{"compound": "CdZn₃O₄", "space_group": "P4̄3m, #215", "method": "PBE+D3(BJ)", "lowest zone-center optical phonon frequency (negative if imaginary) [1/cm]": 98.25}
{"compound": "NbCrMo", "space_group": "P3m1", "method": "MACE-MPA-0 (machine-learned potential)", "lowest zone-center optical phonon frequency (negative if imaginary) [1/cm]": 188.2}
{"compound": "CdZnS2", "space_group": "P-4m2", "system": "-2.4% biaxial strain in the (001) plane", "method": "PET-OMAD-S+D3(BJ) (machine-learned potential)", "lowest zone-center optical phonon frequency (negative if imaginary) [1/cm]": 61.25}
{"compound": "trinickel silicide", "space_group": "Pm3̄m, #221", "method": "r²SCAN", "lowest zone-center optical phonon frequency (negative if imaginary) [1/cm]": 211.9}
{"compound": "ZrGa₂Al", "space_group": "Fm3̄m, #225", "method": "SevenNet-l3i5 (machine-learned potential)", "lowest zone-center optical phonon frequency (negative if imaginary) [1/cm]": -52.60}
{"compound": "half-Heusler TiRhSb", "method": "DFT-LDA", "lowest zone-center optical phonon frequency (negative if imaginary) [1/cm]": 212.0}
{"compound": "GaAlP2", "space_group": "P-4m2", "method": "GGA-PBEsol", "lowest zone-center optical phonon frequency (negative if imaginary) [1/cm]": 89.95, "direction-averaged lattice contribution to the thermal conductivity at room temperature [W/m-K]": 39.65, "in-plane (⊥ c) lattice thermal conductivity at room temperature [W/m-K]": 44.51, "κ_ph ∥ c at room temperature [W/m-K]": 29.93, "average lattice thermal conductivity of the isotopically pure crystal at room temperature [W/m-K]": 40.71}
{"compound": "rock-salt NaCl", "space_group": "Fm-3m", "system": "+1.5% biaxial strain in the (001) plane, other dimensions held", "method": "DFT-LDA", "lowest zone-center optical phonon frequency (negative if imaginary) [1/cm]": 173.6}
{"compound": "In2AlSbAs2", "space_group": "P3m1", "system": "-1.6% biaxial strain in the (0001) plane", "method": "GGA-PBEsol", "lowest zone-center optical phonon frequency (negative if imaginary) [1/cm]": 30.99}
{"compound": "TaNbC₂", "space_group": "P4̄m2, #115", "method": "r²SCAN", "lowest zone-center optical phonon frequency (negative if imaginary) [1/cm]": 139.6, "basal-plane ρ_e-ph at room temperature [μΩ-cm]": 17.21, "phonon-limited resistivity along the c axis at room temperature [μΩ-cm]": 18.28, "e-ph coupling constant": 0.542, "average distance an electron travels between collisions at room temperature [nm]": 6.610}
{"compound": "NiCuRu", "space_group": "P3m1, #156", "method": "r²SCAN", "lowest zone-center optical phonon frequency (negative if imaginary) [1/cm]": 111.2}
{"compound": "fluorite-type nickel disilicide", "method": "DFT-LDA", "lowest zone-center optical phonon frequency (negative if imaginary) [1/cm]": 313.2}
{"compound": "wurtzite aluminum nitride", "space_group": "P6₃mc, #186", "system": "pressurized to 8 GPa", "method": "revTPSS", "lowest zone-center optical phonon frequency (negative if imaginary) [1/cm]": 234.2}
{"compound": "WRuRhAl", "space_group": "P4mm, #99", "method": "PET-OMat-S (machine-learned potential)", "lowest zone-center optical phonon frequency (negative if imaginary) [1/cm]": 126.2}
{"compound": "Ti3HfCN3", "space_group": "P4mm", "method": "GFN1-xTB (tight binding)", "lowest zone-center optical phonon frequency (negative if imaginary) [1/cm]": 108.3}
{"compound": "WTaGe2Si2", "space_group": "P4/mmm", "method": "MACE-MPA-0 (machine-learned potential)", "lowest zone-center optical phonon frequency (negative if imaginary) [1/cm]": 89.76}